According to r²SCAN, the (221) face of Ti8O2N3 [No. 12] has a surface energy γ of 1.64 J/m2.

At the r²SCAN level, the (221) face of LiMg2Ni [No. 225] (spin-unpolarized) shows a surface energy γ of 1.03 J/m2.

At the r²SCAN level, the (110) surface of Heusler Ni2MnSb [Fm-3m] (ending in Ni2MnSb over Ni2MnSb) shows a surface energy γ of 1.03 J/m2.

According to r²SCAN, the (001) surface of CrB-type SrSi [Cmcm] (ending in SrSi over SrSi) has a surface energy γ of 0.60 J/m2.

According to r²SCAN, the (001) face of TiPdSi [No. 62] has a surface energy γ of 2.24 J/m2.

According to LDA, the (001) face of B1 uranium antimonide (15.2 Å thick film) has a surface energy γ of 0.97 J/m2.

At the r²SCAN level, the (100) surface of NiPt5 [P4/mmm] (ending in half a plane of NiPt2 over 3 Pt) shows a surface energy γ of 2.03 J/m2.

According to LDA, the (101) surface of Zr2TiO6 [P42/mnm] (8.5 Å film) (remark: doubtful: it includes the strain energy of another functional's geometry) has a surface energy γ of 1.25 J/m2.

According to r²SCAN, the (001) face of B19 WIr [No. 51] has a surface energy γ of 2.69 J/m2.

At the r²SCAN+U level, the (01-12) face of MoF3 (molybdenum trifluoride) [No. 167] (remark: may be polar) shows a surface energy γ of 1.10 J/m2.

According to r²SCAN, the (100) surface of Ni5(PO4)4 [P-1] has a surface energy γ of 0.74 J/m2.

According to r²SCAN+rVV10, the (110) face of ordered HgTe0.25S0.75 [No. 31] (terminated by HgS over Hg) has a surface energy γ of 0.27 J/m2.

At the r²SCAN level, the (011) surface of Sr(N3)2 [Fddd] shows a surface energy γ of 0.24 J/m2.

At the r²SCAN level, the (001) face of BaBi3O4SeI [No. 12] shows a surface energy γ of 0.25 J/m2.

According to r²SCAN, the (010) face of K2TbCl5 [No. 62] has a surface energy γ of 0.26 J/m2.

According to r²SCAN, the (11-26) face of Ac2S3 (actinium sulfide) [No. 167] has a surface energy γ of 0.70 J/m2.

According to r²SCAN, the (10-10) face of NaBa3O [No. 194] has a surface energy γ of 0.25 J/m2.

According to r²SCAN, the (100) face of Fe3RhPd2 [No. 65] (7.5 Å thick film) (remark: doubtful: it includes the strain energy of another functional's geometry) has a surface energy γ of 1.99 J/m2.

At the r²SCAN level, the (211) face of chalcopyrite silver aluminum telluride shows a surface energy γ of 0.41 J/m2.

According to r²SCAN, the (001) face of Li5Al10Nb3V2N20 [No. 4] has a surface energy γ of 1.84 J/m2.

According to LDA, the (10-10) surface of Y3CuAl5 [P-62m] (12.0 Å film) (remark: doubtful: it includes the strain energy of another functional's geometry) has a surface energy γ of 1.54 J/m2.

According to MS0, the (110) face of Cs2SeCl6 (cesium hexachloroselenate) [No. 225] (10.9 Å thick film) (remark: doubtful: it includes the strain energy of another functional's geometry) has a surface energy γ of 0.11 J/m2.

At the r²SCAN level, the (110) face of ordered AlAs0.5P0.5 [No. 122] (terminated by Al2AsP over Al2AsP) shows a surface energy γ of 0.95 J/m2.

According to r²SCAN+U, the (010) face of Sr2Cr3O8 [No. 2] (terminated by O over O and Sr) has a surface energy γ of 0.76 J/m2.

According to r²SCAN, the (11-23) face of Zr3O [No. 167] has a surface energy γ of 1.82 J/m2.

At the r²SCAN level, the (100) face of Pd15PtCd4 [No. 123] shows a surface energy γ of 1.54 J/m2.

According to r²SCAN, the (0001) face of Hf5NiSb3 [No. 193] (spin-unpolarized) has a surface energy γ of 1.46 J/m2.

According to AM05, the (110) face of ordered InTe0.5S0.5 [No. 31] (12.5 Å thick film) (remark: doubtful: it includes the strain energy of another functional's geometry) has a surface energy γ of 0.11 J/m2.

According to r²SCAN, the (010) surface of AcLaS4 [Cm] (10.3 Å film) has a surface energy γ of 0.60 J/m2.

At the HISS level, the (100) surface of Au5In2 [C2/c] (13.1 Å film) (remark: doubtful: it includes the strain energy of another functional's geometry) shows a surface energy γ of 0.91 J/m2.

At the r²SCAN+rVV10 level, the (11-20) face of AcN (actinium nitride) [No. 160] shows a surface energy γ of 0.99 J/m2.

At the r²SCAN level, the (10-12) face of C40 tungsten disilicide shows a surface energy γ of 2.01 J/m2.